Simulation summary

compound & symmetry & functional & result \\
\hline
rhombohedral ordered Ga$_{0.5}$In$_{0.5}$P$_{0.25}$Sb$_{0.75}$ & R3m & MACE-MPA-0 (machine-learned potential) & unit cell volume (hexagonal axes) 737.8 Å³; number of atoms in the cell 24; volume per atom 30.74 Å³ \\
trigonal Sr$_{2}$Ni$_{5}$Si$_{3}$ & P$\bar{3}$m1 & r2SCAN meta-GGA & unit cell volume 335.2 Å³; number of atoms in the cell 20 \\
Ho3Pt4Al7 & C2/m & r2SCAN meta-GGA & unit cell volume (28 atoms) 504.0 Å³ \\
cubic K$_{2}$NbBiO$_{6}$ & Fm$\bar{3}$m & DFT (PBE) & unit cell volume (40 atoms) 571.5 Å³; volume per atom 14.29 Å³ \\